Ti₆FeZn₂ [P6̄2m, hexagonal] by r2SCAN → Ti 3d partial density of states at the Fermi level per eV per Ti atom 1.36, Fe 3d partial density of states at the Fermi level per eV per Fe atom 0.66, Zn 3d partial density of states at the Fermi level per eV per Zn atom 0.032
Sb₂Te(0001) (P3̄m1) grown on AlSb(110) (F4̄3m) by r2SCAN+rVV10 → minimum atom–atom distance between film and substrate 2.72 Å, dipole-induced potential shift at the interface -0.266 eV